Simulation summary

hexagonal Ti5Si3(10-12) was studied in r2SCAN, where its work function equals 4.08 eV. As measured, Ti5Si3 (P63/mcm) has a work function of 3.71 eV.

Within r2SCAN, Sc3P(010) [Pnma] is found to have a work function of 3.24 eV.

TmMn12(100) [I-4m2] (Mn-terminated, with Mn and 4 Mn beneath) was studied in r2SCAN, where its work function equals 4.42 eV.

The (100) surface of NbRuB [Pmma] (ending in half a plane of Ru over B) was studied in r2SCAN, where its work function equals 4.28 eV.

Within r2SCAN, Ca5Ag2Ga(110) [I4/mcm] (Ag-terminated, with Ca4Ag2 beneath) is found to have a work function of 3.30 eV.

The (111) surface of TiGaGe [Cmcm] was studied in r2SCAN, where its work function equals 4.21 eV.

Within optB88-vdW, Sb3Te2Se2(010) [C2/m] (10.7 Å film) (remark: doubtful) is found to have a work function of 4.51 eV.

W2MnB2(110) [P4/mbm] (W-terminated, with 2 Mn beneath) was studied in r2SCAN, where its work function equals 4.58 eV.

Within r2SCAN, Zr3InC(010) [Cmcm] (terminated by half a plane of In, with 2 Zr beneath) is found to have a work function of 3.95 eV.

Within BLYP, the (10-11) surface of D019 Ti3Sn [P63/mmc] (10.3 Å film) is found to have a work function of 3.20 eV.

LaPd3S4(110) [Pm-3n] (terminated by half a plane of PdS2, with Pd beneath) was studied in r2SCAN, where its work function equals 5.42 eV.

Within r2SCAN, the (110) surface of La3InGe [Fmmm] (8.7 Å film) is found to have a work function of 3.01 eV.

Within HSE06, a film with its surfaces parallel to the (11-20) planes of LaAl2Ge2 (about 8 Å thick, with Y for the outermost La) is found to have a work function of 3.84 eV.

Within r2SCAN, Zr5C4(10-11) [R-3m] (Zr-terminated, with C, Zr, C, Zr, Zr, C and C beneath) is found to have a work function of 3.40 eV.

ErWC2(101) [Pnma] was studied in r2SCAN, where its work function equals 2.76 eV.

Within r2SCAN, gamma-TiAl(101) is found to have a work function of 4.33 eV.

A film with its surfaces parallel to the (001) planes of MgIn8 (about 10 Å thick) was studied in r2SCAN, where its work function equals 3.99 eV.

YPtZnAl2(100) [I4mm] (8.2 Å film) was studied in r2SCAN, where its work function equals 4.23 eV.

Hf5TiN5(100) [C2/m] (14.1 Å film) was studied in optB88-vdW, where its work function equals 3.60 eV.

CaPtSi(001) [P21/c] (Si-terminated, with Ca beneath) was studied in r2SCAN, where its work function equals 3.78 eV.

Within r2SCAN, CaPd2In7(100) [I4/mmm] (9.2 Å film) is found to have a work function of 4.08 eV.

V3Ag2(110) [I4/mmm] (6.4 Å film) was studied in r2SCAN+SOC, where its work function equals 4.38 eV.

The (110) surface of GdSn3 [Pm-3m] was studied in r2SCAN, where its work function equals 4.08 eV.

Within r2SCAN, tetragonal CuRh2O4(001) is found to have a work function of 4.73 eV.